Computed values

r2SCAN+rVV10 run on Tl3Bi2SbSe6 [C2/m] finished: energy above hull = 2 meV/atom, cohesive energy = 3.06 eV/atom, density = 7.75 g/cm³, formation energy with spin-orbit coupling = -0.386 eV/atom
r2SCAN meta-GGA run on Bi2GaAlO6 [P21/c] finished: energy above hull = 80 meV/atom, cohesive energy = 4.74 eV/atom, density = 9.02 g/cm³, formation energy with spin-orbit coupling = -1.829 eV/atom
r2SCAN+rVV10 run on C7H9CuMo3N5O10 [P21/m] finished: energy above hull = 190 meV/atom, cohesive energy = 5.05 eV/atom, density = 3.00 g/cm³
r2SCAN meta-GGA run on Ca2InAlS5 [Cmc21] finished: energy above hull = 37 meV/atom, cohesive energy = 4.40 eV/atom, density = 3.26 g/cm³
r2SCAN+rVV10 run on cubic perovskite cesium tin triiodide finished: energy above hull = 27 meV/atom, cohesive energy = 2.76 eV/atom, density = 4.51 g/cm³, formation energy with spin-orbit coupling = -1.027 eV/atom
r2SCAN+rVV10 run on C17H16N4 [Pc] finished: energy above hull = 239 meV/atom, cohesive energy = 5.02 eV/atom, density = 1.34 g/cm³
r2SCAN meta-GGA run on LiErO2 [I41/amd] (remark: 4f levels left out) finished: energy above hull = 18 meV/atom, density = 6.98 g/cm³
r2SCAN+rVV10 run on magnesium selenide (MgSe) [I4/m] finished: energy above hull = 129 meV/atom, cohesive energy = 3.60 eV/atom, density = 2.81 g/cm³ [experiment: MgSe (phase not stated): cohesive energy 3.43 eV per atom (heats of formation), density 4.21 g/cm³]
r2SCAN+U run on CaFeV(P2O7)2 [P1] finished: energy above hull = 34 meV/atom, density = 3.01 g/cm³
r2SCAN+rVV10 run on NaPb2InCl8 [P2/m] finished: energy above hull = 55 meV/atom, cohesive energy = 3.23 eV/atom, density = 4.08 g/cm³, formation energy with spin-orbit coupling = -1.471 eV/atom
r2SCAN+rVV10 run on C10H9N3O2S [P-1] finished: energy above hull = 267 meV/atom, cohesive energy = 4.97 eV/atom, density = 1.59 g/cm³
r2SCAN meta-GGA run on Li2BeSiSe4 [I-4] finished: energy above hull = 0.0 meV/atom, cohesive energy = 3.72 eV/atom, density = 3.62 g/cm³
r2SCAN+rVV10 run on BaY2PdSe4 [Cmcm] finished: energy above hull = 50 meV/atom, cohesive energy = 5.25 eV/atom, density = 5.96 g/cm³
r2SCAN+rVV10 run on Zn2AsI [I-42d] finished: energy above hull = 3 meV/atom, cohesive energy = 2.35 eV/atom, density = 5.16 g/cm³, formation energy with spin-orbit coupling = -0.374 eV/atom
r2SCAN+rVV10 run on NpP2S7 [Fddd] finished: energy above hull = 0.0 meV/atom, cohesive energy = 4.12 eV/atom, density = 3.40 g/cm³, formation energy with spin-orbit coupling = -0.758 eV/atom
r2SCAN+U+rVV10 run on InVSbF6 [P3] finished: energy above hull = 248 meV/atom, density = 4.59 g/cm³, formation energy with spin-orbit coupling = -2.415 eV/atom